Calculated properties

Within r2SCAN + SOC, mobile holes (h⁺) in AgZn3InS5 [#1] is found to have a Seebeck coefficient at 900 K (doping 1e+18 per cm³) of 723 μV/K, a Seebeck coefficient at 900 K (doping 1e+19 per cm³) of 525 μV/K, a Seebeck coefficient at 900 K (doping 1e+20 per cm³) of 329 μV/K and a Seebeck coefficient at 900 K (doping 1e+21 per cm³) of 145 μV/K.

Within r2SCAN+rVV10, Pa2Sn2Se7 [Imm2] is found to have a mean Bader charge (Pa) of 2.13 e, a mean Bader charge (Sn) of 1.01 e and a mean Bader charge (Se) of -0.90 e.

Hf4Rh12P [#229] was studied in r²SCAN, where its absorption of a small sphere in water (400 to 700 nm) equals 8.6 μm²/μm³ and its absorption of a small sphere in water (700 to 1350 nm) equals 5.7 μm²/μm³.

F-43m AlP(110) on P-3m1 BaMg2As2(0001) was studied in r2SCAN+rVV10, where its work of separation equals 0.948 J/m², its shortest distance across equals 2.45 Å and its interface dipole equals 1.54 eV.

TiRhAs [#216] was studied in r²SCAN, where its bulk modulus equals 171 GPa.

WO2F2 [Cmcm] (at 600 K) was studied in r2SCAN+rVV10, where its cubic forces at classical thermal displacements percent of harmonic equals 20, its four phonon percent of heat carrying phonons scattering equals 24 and its tunnelling percent of conductivity equals 12.

HfPtAu [#129] was studied in r²SCAN, where its elastic constant (C11) equals 241 GPa, its elastic constant (C12) equals 176 GPa, its elastic constant (C13) equals 130 GPa, its elastic constant (C33) equals 334 GPa, its elastic constant (C44) equals 71.9 GPa and its elastic constant (C66) equals 126 GPa.

Within r2SCAN+rVV10 shifted to the HSE06 gap, Na2Sc2USe6 [C2/m] is found to have a theoretical onset above band gap of 0.08 eV, an onset of direct absorption at 10 per μm of 3.46 eV, a direct absorption at 589 nm of 0.00 per μm and an efficiency of an ideal solar cell 0.5 μm thick by direct absorption of 11.4 %.

SrLaSn6 [#123] was studied in r²SCAN, where its colour CIELAB (L*) equals 90, its colour CIELAB (a*) equals 0.00, its colour CIELAB (b*) equals 5 and its colour CIELAB (C*) equals 5.

Ca2Co12As7 [P-6] was studied in r²SCAN, where its shear modulus equals 80.5 GPa, its Young's modulus equals 204 GPa, its Poisson ratio equals 0.27, its density equals 7.79 g/cm³, its hydrostatic bulk modulus equals 144 GPa and its universal anisotropy index equals 0.03.

Within DD-RSH-CAM, v_O in PbTi3O7 [#11] (site 2e at 0.83 0.25 0.94) (remark: further charges may be stable) is found to have a transition level above valence band (+2/0) of 2.92 eV and a transition level below conduction band (+2/0) of 1.10 eV.

lacunar spinel V4GaS8 [#216] (+1.5% biaxial strain in the (001) plane) was studied in GGA-PBEsol, where its density of states within about 0.4 eV of the Fermi level equals 0.647 states/eV per atom, its energy relative to the unstrained cell equals 3.350 meV/atom and its mean in-plane stress, positive in tension equals 2.189 GPa.

Within r²SCAN, MnNi6Zn [Fm-3m] is found to have an energy of formation of -0.14 eV/atom.

Within r2SCAN+rVV10 shifted to the HSE06 gap, KIn4I5 [#87] is found to have a refractive index at long wavelengths of 2.48, an electronic permittivity of 6.16, a refractive index at 589 nm of 2.93, a birefringence at long wavelengths of 0.067, a birefringence at 589 nm of 0.234 and an onset of direct absorption at 1 per μm of 2.09 eV.

Within r²SCAN, HfZrO4 [#109] is found to have an elastic constant (C11) of 384 GPa, an elastic constant (C12) of 237 GPa, an elastic constant (C13) of 66.4 GPa, an elastic constant (C33) of 306 GPa, an elastic constant (C44) of 22.1 GPa and an elastic constant (C66) of 177 GPa.

Sr3Ta4O12 [Im-3] was studied in PBEsol + SOC, where its plasma energy equals 3.7 eV, its root mean square Fermi speed equals 0.63 ×10⁶ m/s, its coupling weighted logarithmic mean phonon energy equals 32 meV, its coupling weighted root mean square phonon energy equals 48 meV, its lambda times mean square phonon energy equals 470 meV² and its phonon energy below which half of lambda lies equals 37 meV.